B3 calcia
functional: HSE06
static permittivity: 6.6
lab value: CaO (NaCl type, Fm-3m): static permittivity 12

monoclinic ZnSiGeO5 in C2/c, monoclinic
functional: PBEsol
static permittivity: 10.3

Gd8W7Mo5O48 in P1
functional: r²SCAN, with HSE06's ε∞
static permittivity: 6.4

triclinic RbLi2InBr5Cl in P1, triclinic, at 2 GPa
functional: PBEsol
static permittivity: 6.6

tetragonal LiCa2FeN2 in P42/mnm, tetragonal
functional: r²SCAN, with HSE06's ε∞
static permittivity: 16.5

monoclinic Cs5HF4 in C2/m, monoclinic
functional: PBEsol
static permittivity: 10.1

monoclinic VSbO5 in Cc, monoclinic
functional: r²SCANh
static permittivity: 14.1

tetragonal strontium gallium sulfide (SrGa2S4) in I422, tetragonal
functional: r2SCAN
static permittivity: 9.6
lab value: SrGa2S4 (orthorhombic, Fddd): static permittivity 14

pyrite-type CdSe2
functional: r²SCAN and r²SCAN+rVV10
static permittivity: 15.5

hexagonal CaCdOSe in P63mc, hexagonal
functional: r2SCAN
static permittivity: 11.7

tetragonal LiMg2AlSe4 in I-4, tetragonal
functional: PBEsol
static permittivity: 7.4

rhombohedral CaSc2HfS6 in R3, rhombohedral
functional: r2SCAN
static permittivity: 19.7

orthorhombic BaSc2S2Se2 in Cccm, orthorhombic
functional: PBEsol
static permittivity: 10.3

hexagonal Hf2N2Se in P63/mmc, hexagonal
functional: r2SCAN
static permittivity: 21.1

cubic IrAsTe in P213, cubic
functional: PBEsol
static permittivity: 25.2

cubic CoZr6Cl15 in Im-3m, cubic
functional: r2SCAN
static permittivity: 9.8